According to r2SCAN+rVV10, C2H5K2NO5S2 (#14) has a K 3p orbital occupancy per atom of 6.0, an occupied K 3p band centre relative to the VBM of -11.95 eV, a C 2p orbital occupancy per atom of 2.3, an occupied C 2p band centre relative to the VBM of -6.12 eV, an O 2p orbital occupancy per atom of 4.8 and an occupied O 2p band centre relative to the VBM of -3.34 eV. At the rMS-RPBEl level, SnSi3 (Pmma) (-1% uniaxial strain along [001]) shows a mean density of states in a window of roughly ±0.2 eV centred on E_F of 0.089 states/eV per atom, an E_strained − E_unstrained of 0.605 meV/atom and a longitudinal stress in uniaxial tension (+) or compression (−) of -0.934 GPa. At the r2SCAN level, Y3TaB7 (Cmcm) shows a calculated band gap of 0.00 eV. According to r2SCAN, Sr6PbO8 (#225) has a formation energy relative to the convex hull of 18 meV/atom, an energy of cohesion of 5.05 eV atom⁻¹, a density of 5.38 g/cc and a spin-orbit-corrected formation energy per atom of -2.613 eV atom⁻¹. At the r2SCAN with spin–orbit coupling level, p-type carriers in rock-salt TbN (remark: The undoped crystal's own electrons and holes change the coefficient by 10 μV/K or more up to 10¹⁹ per cm³ at 600 K and up to 10²⁰ at 900 K, and the second set's often at heavier doping and lower temperature too. Those values, of which some even have their sign reversed, hang on the gap, and on giving electrons and holes the same relaxation time. r2SCAN usually makes a gap too narrow. In the DFT code and without spin-orbit coupling, HSE06 gives these bands a gap of 0.79 eV) shows a peak thermoelectric power factor per relaxation time at 300 K of 19 ×10¹⁰ W/(m K² s), a peak thermoelectric power factor per relaxation time at 600 K of 68 ×10¹⁰ W/(m K² s) and a peak thermoelectric power factor per relaxation time at 900 K of 130 ×10¹⁰ W/(m K² s). According to r2SCAN+U, CuFe(PO4)2 (#146) has a nearest-neighbour bond length d(P–O) of 1.51 Å, a nearest-neighbour bond length d(Fe–O) of 1.90 Å and a nearest-neighbour bond length d(Cu–O) of 1.92 Å. At the r2SCAN level, SnGeO3 (#148) shows a conduction-band density-of-states effective mass of 1.0 m_e, a conduction band effective density of states N_c at 300 K of 2.6e+19 cm^-3, an energy offset of the second conduction band from the first of 0.68 eV, a m_h* of 1.3 m_e, an effective hole mass for density of states calculations of 1.3 m_e and a valence band effective density of states N_v at 300 K of 3.8e+19 cm^-3. At the r2SCAN level, SrRh2GeAs (I4mm) shows a λ_dip (reflectance) of 420 nm and a reflectance at the local minimum of the reflection spectrum of 38 %. At the r2SCAN level, the (101) surface of NdPd2O4 (I41/a) shows a surface energy per unit area of 1.46 J/m^2. According to LDA, MnRhTe (F-43m) has a lowest zone-center optical phonon frequency (negative if imaginary) of 171.7 cm^-1. At the r2SCAN+U level, PbNiPuO6 (P-31c) shows a modulus of the Ni atomic spin moment with SO coupling of 1.66 μB and a modulus of the Pu atomic spin moment with SO coupling of 2.00 μB. At the PET-OMat-S (machine-learned potential) level, PbZn2HgSe2Te2 (#8) shows a lowest zone-center optical phonon frequency (negative if imaginary) of 20.43 cm^-1.